r²SCAN + spin-orbit coupling run on Sc2TiRh5B2 [P4/mbm], conduction-band electrons (remark: The undoped crystal's own electrons and holes change the coefficient by 10 μV/K or more up to 10²¹ per cm³ at 300 K, up to 10²¹ at 600 K and up to 10²¹ at 900 K, and the second set's often at heavier doping and lower temperature too. Those values hang on the overlap, and on giving electrons and holes the same relaxation time. r2SCAN can close a real gap) finished: Seebeck coefficient at 300 K and a carrier concentration of 1e+18 cm⁻³ = -6 uV/K, Seebeck coefficient at 300 K and a carrier concentration of 1e+19 cm⁻³ = -6 uV/K, Seebeck coefficient at 300 K and a carrier concentration of 1e+20 cm⁻³ = -6 uV/K, Seebeck coefficient at 300 K and a carrier concentration of 1e+21 cm⁻³ = -6 uV/K